DFT results

| formula | space group | method | remark | result |
|---|---|---|---|---|
| Mg2InN | P6_3/mmc, No. 194 | DFT-r2SCAN | - | conventional cell volume (Z = 2) 136.0 Å³ |
| ZnInAlSnN4 | Pc, No. 7 | r2SCAN+rVV10 | - | conventional cell volume 208.0 Å³; number of formula units Z 2; volume per atom 13.00 Å³ |
| ZnSc8Hf7N16 | R-3m | DFT-r2SCAN | - | conventional cell volume (hexagonal axes, 96 atoms) 1095 Å³ |
| rock-salt SrTe | Fm-3m | PET-OMat-S (machine-learned potential) | - | conventional cell volume 304.3 Å³; number of atoms in the cell 8 |
| RbNp2S6 | Immm, No. 71 | r2SCAN+rVV10 | - | conventional cell volume 456.1 Å³; number of formula units Z 2; volume per atom 25.34 Å³ |
| InSn5GaBi | P4/mmm, No. 123 | MACE-MPA-0 (machine-learned potential) | doubtful: it relaxed to a cell whose proportions differ from the given one's by over 8% | conventional cell volume (Z = 1) 217.0 Å³; volume per atom 27.12 Å³ |
| ScHfZr3AlN2 | P3m1 | SevenNet-l3i5 (machine-learned potential) | - | conventional cell volume (8 atoms) 136.1 Å³ |
| In3GaP4 | Pmmm | PET-MAD-S 1.6 (machine-learned potential) | - | conventional cell volume (8 atoms) 162.4 Å³; volume per atom 20.30 Å³ |
| CdSb4Se4 | P-3m1, No. 164 | r2SCAN+D4 | - | conventional cell volume 252.2 Å³; number of formula units Z 1; volume per atom 28.02 Å³ |
| HgF2 | Fm-3m, No. 225 | DFT-PBEsol | - | conventional cell volume (Z = 4) 170.6 Å³ |
| SnNb2O6 | R3, No. 146 | DFT-r2SCAN | - | conventional cell volume (hexagonal axes) 455.5 Å³; number of atoms in the cell 27 |
| BaBi3 | Pm-3m, No. 221 | r2SCAN+rVV10 | - | conventional cell volume (4 atoms) 133.3 Å³ |
| MgCr3(SO4)3(SeO4)3 | P1, No. 1 | r2SCAN+U | - | conventional cell volume 447.1 Å³; number of formula units Z 1 |
| ScZrCu4Ga2 | P-6m2, No. 187 | DFT-r2SCAN | - | conventional cell volume (Z = 1) 121.0 Å³ |
| Sc2HfZr2Co2 | P1 | DFT-PBEsol | - | conventional cell volume (Z = 2) 262.4 Å³ |
| Na2BeSiSe4 | C2/c, No. 15 | DFT-r2SCAN | - | conventional cell volume (64 atoms) 1486 Å³ |
| Li4V4Os4SnPb3 | P-43m, No. 215 | DFT-r2SCAN | - | conventional cell volume (Z = 1) 245.3 Å³ |
| ZnHgTe2 | P4/mmm | DFT-PBE | - | conventional cell volume 106.8 Å³; number of formula units Z 1 |
| RuCuAl2 | P4/mmm, No. 123 | DFT (LDA) | - | conventional cell volume 50.72 Å³; number of atoms in the cell 4 |
| In4AlP5 | Imm2, No. 44 | MS-PBEl | - | conventional cell volume (20 atoms) 499.6 Å³ |
| Y3InO | Pm-3m, No. 221 | HSE12s | - | conventional cell volume 108.2 Å³; number of formula units Z 1; volume per atom 21.63 Å³ |
| InGa5Bi6 | P3m1, No. 156 | DFT-r2SCAN | - | conventional cell volume 397.7 Å³; number of atoms in the cell 12; volume per atom 33.14 Å³ |
| InGa3N4 | R3m, No. 160 | DFT-HSE06 | - | conventional cell volume (hexagonal axes) 296.6 Å³; number of atoms in the cell 24 |
| BaPb | Cmcm, No. 63 | PET-OMat-S (machine-learned potential) | - | conventional cell volume (8 atoms) 344.0 Å³; volume per atom 43.00 Å³ |